Al4Fe3Mn in P4/mmm by r2SCAN -> magnetization μ_0M (r2SCAN) 0.06 T